PBE predicts that Hf3 Pt15 Sn2 (P4/mmm) has a volume of the conventional unit cell (Z = 1) of 331.2 Å³.
r2SCAN gives Ge1 Hf1 Si1 (Fdd2) a cell volume V (24 atoms) of 401.6 Å³.